SrLa5 (P4/mmm)
functional: r²SCAN
log moment slope with log volume: 1.39
hydrostatic bulk modulus: 19.9 GPa

IrRh$_{2}$Pt (I4/mmm)
functional: GGA-PBEsol
elastic constant C13: 226.3 GPa
elastic constant C33: 497.6 GPa
elastic constant C44: 206.7 GPa
Drude plasma energy (mean over directions): 7.831 eV
Drude plasma energy (in the basal plane): 8.313 eV
Drude plasma energy (along c): 6.765 eV

MgNi$_{6}$As$_{4}$ (P$\bar{6}$m2)
functional: r²SCAN
plasma frequency: 3.54 eV
rms Fermi velocity: 3.56 ×10⁵ m/s
resistivity times mean free path: 14.8 ×10⁻¹⁶ Ω m²
lowest plasma frequency: 3.15 eV
highest plasma frequency: 4.21 eV
resistivity times mean free path along best axis: 11.6 ×10⁻¹⁶ Ω m²

Ca$_{2}$TiO$_{4}$ (Pnma), F atom occupying an O lattice site (F$_{\mathrm{O}}$), site 8d at 0.16 0.54 0.28, in the growth that favours it most
functional: r²SCAN with HSE06 band edges
formation energy with Fermi level at valence band top (charge +1): -3.18 eV
formation energy with Fermi level at valence band top (charge 0): 1.33 eV
formation energy with Fermi level at valence band top (charge -1): 6.64 eV